DFT results

Q: What does r2SCAN give for MnFe3Ni2Ge2 (Fmmm)?
A: The D(E) averaged from about 0.2 eV below to about 0.2 eV above EF is 0.673 states/eV per atom, the electron spin polarization in an energy window around EF is -24.76 % and the maximum local spin moment is 3.238 μ_B.

Q: What does r²SCAN + SOC give for As (Cmce) (remark: The undoped crystal's own electrons and holes change the coefficient by 10 μV/K or more up to 10¹⁹ per cm³ at 300 K, up to 10¹⁹ at 600 K and up to 10²⁰ at 900 K, and the second set's often at heavier doping and lower temperature too. Those values, of which some even have their sign reversed, hang on the gap, and on giving electrons and holes the same relaxation time. r2SCAN usually makes a gap too narrow. HSE06 gives these bands a gap of 0.28 eV)?
A: The undoped electrical conductivity over relaxation time at room temperature is 0.47 ×10¹⁸ per Ω m s, the undoped electrical conductivity over relaxation time at 600 K is 1.7 ×10¹⁸ per Ω m s and the undoped electrical conductivity over relaxation time at 900 K is 3.6 ×10¹⁸ per Ω m s.

Q: What does r²SCAN+rVV10 give for K3Na3SnI8 (R-3m)?
A: The shortest Sn–I distance is 3.21 angstrom, the shortest Na–I distance is 3.22 angstrom and the shortest K–I distance is 3.46 angstrom.

Task: estimate the r2SCAN result for Sr3YIr8 (R3m).
Answer: calculated band gap Eg 0.00 eV

Q: What does r²SCAN+U give for LiCoP3O9 (P2_12_12_1)?
A: The Bader volume averaged over Li sites is 3.0 Å³, the Bader volume averaged over Co sites is 9.1 Å³, the Bader volume averaged over P sites is 2.8 Å³ and the Bader volume averaged over O sites is 14.9 Å³.

Task: estimate the r²SCAN+rVV10 result for C18H14HgN4S2 (P-1).
Answer: E_above_hull 247 meV per atom, cohesive energy per atom 5.01 eV atom⁻¹, crystallographic density Dx 2.24 g/cm^3 and E_form (SOC) 0.053 eV atom⁻¹

Q: What does r2SCAN give for V3W2Mo3 (Immm)?
A: The vanadium 3d density of states at the Fermi energy per eV per vanadium atom is 0.51, the tungsten 5d density of states at the Fermi energy per eV per tungsten atom is 0.29 and the molybdenum 4d density of states at the Fermi energy per eV per molybdenum atom is 0.39.

Q: What does r2SCAN give for Zr4AsTe5 (C2/m)?
A: The E_form is -1.07 eV atom⁻¹.

Task: estimate the r²SCAN+rVV10 result for BaRuCl6 (C2/c).
Answer: constant-volume specific heat capacity at 298 K 0.412 J/g·K

Task: estimate the r²SCAN+rVV10 result for a (021)-oriented Ag8Hg3PdSn4Se16 surface (Cm).
Answer: surface energy σ 0.27 J/m2

Q: What does r2SCAN give for Y5NiRu4 (P4/mmm)?
A: The bare intraband plasma frequency ħω_p is 5.25 eV, the lowest principal unscreened plasma frequency is 5.18 eV, the lowest plasmon energy is 11.58 eV, the plasmonic FOM (−Re ε/Im ε) at 633 nm is 0.29, the solar absorptance of an opaque sample is 41 % and the visible light transmittance of a 10 nm film is 39 %.

Q: What does r²SCAN with HSE06 band edges give for Zn vacancy in CuZn2AlSe4 (I-42m) (in the growth that favours it most) (remark: further charges may be stable)?
A: The E_form at the VBM (q = -1) is 1.87 eV and the E_form at the VBM (q = -2) is 2.74 eV.

Task: estimate the r²SCAN+rVV10 result for C10H8Cl2Cu2N2 (P2_1/c).
Answer: electron effective mass 5.50 m_0

Q: What does r²SCAN+rVV10 with HSE06 band edges give for palmierite-type Sr3V2O8 (01-12) contacted by tetragonal MoO2 (101), fit 3 (remark: this method failed a lab check: a barrier's change between two metals on one substrate)?
A: The Schottky barrier height for electrons is 1.06 eV and the Schottky barrier height for holes is 4.17 eV.

Task: estimate the r2SCAN result for ZrTaAl2 (Pnma).
Answer: absorption cross section per unit volume of a small sphere in water from 400 to 700 nm 13 μm²/μm³ and absorption cross section per unit volume of a small sphere in water from 700 to 1350 nm 5.1 μm²/μm³

Task: estimate the r²SCAN with HSE06 band edges result for TiSi/Si (111).
Answer: Schottky barrier height for electrons 0.440 eV and Schottky barrier height for holes 0.679 eV

Task: estimate the r2SCAN result for NiAsF (P2_1).
Answer: principal component of the electric field gradient at the nickel site 3.84 ×10²¹ V/m², asymmetry parameter of the electric field gradient at Ni 0.85, magnitude of the Ni quadrupole coupling constant 15.0 MHz, highest Ni NQR frequency 8.38 MHz, principal component of the electric field gradient at the arsenic site -18.3 ×10²¹ V/m² and asymmetry parameter of the electric field gradient at As 0.94

Q: What does evGW@r²SCAN give for Hg2BiSbO6 (R-3)?
A: The calculated band gap Eg is 2.55 eV.

Task: estimate the PET-OMat-S (machine-learned potential) result for ordered Cd0.75Hg0.25Te (Fmm2).
Answer: volume per atom 36.5 Å³/atom

Q: What does r²SCAN+rVV10 give for C10H10Cl4CuN2S (P-1)?
A: The E_above_hull is 201 meV per atom, the cohesive energy per atom is 4.59 eV atom⁻¹ and the crystallographic density Dx is 1.92 g/cm^3.

Task: estimate the HSE06 result for Ho3NTe3 (P2_1/c) (remark: 4f moments left out).
Answer: magnetic moment per atom 0.00 Bohr magnetons per atom

Task: estimate the r2SCAN result for Li2PbHgF8 (C2/m).
Answer: principal component of the electric field gradient at the lithium site 0.081 ×10²¹ V/m², magnitude of the Li quadrupole coupling constant 0.079 MHz, highest Li NQR frequency 0.040 MHz, principal component of the electric field gradient at the lead site -23.0 ×10²¹ V/m² and asymmetry parameter of the electric field gradient at Pb 0.77

Q: What does r²SCAN+rVV10 give for PtSe2 on ZrS2?
A: The binding energy Eb is 14.4 meV/Å², the interlayer separation is 3.36 angstrom and the potential step due to the interface dipole is -0.100 eV.

Task: estimate the r2SCAN result for Fe4GeAs3 (R3) (without spin polarization).
Answer: E_form 0.30 eV atom⁻¹